Simulation summary

hexagonal RbLiWO4 (space group #173) by r²SCAN -> unit cell volume (14 atoms) 254.2 Å³
tetragonal Cr5B3 (space group #140) by GGA-PBEsol -> unit cell volume (32 atoms) 285.4 Å³